Calculated properties

Task: estimate the DFT (r2SCAN) result for MgAg9Zn2 [P4/mmm].
Answer: reflectance dip wavelength 400 nm and reflectance at the dip 45 %

Q: What does r2SCAN with HSE06 band edges give for Ca on Ba's site in Ba2Ca(BO3)2 [C2/m]?
A: The number of singly occupied orbitals in the +1 charge state is 1, the number of singly occupied orbitals in the 0 charge state is 0.00 and the number of singly occupied orbitals in the -2 charge state is 0.00.

Q: What does DFT (r2SCAN) give for CaMgAu2 [R-3m]?
A: The Im ε_inter at ħω = 0.5 eV is 58, the Im ε_inter at ħω = 0.75 eV is 25, the Im ε_inter at ħω = 1 eV is 13, the Im ε_inter at ħω = 1.25 eV is 10, the Im ε_inter at ħω = 1.5 eV is 12 and the Im ε_inter at ħω = 2 eV is 12.

Q: What does r2SCAN+rVV10 give for CsKAgI3 [P21/m]?
A: The Bader volume averaged over Cs sites is 39.9 Å^3, the Bader volume averaged over K sites is 22.2 Å^3, the Bader volume averaged over Ag sites is 23.7 Å^3 and the Bader volume averaged over I sites is 54.6 Å^3.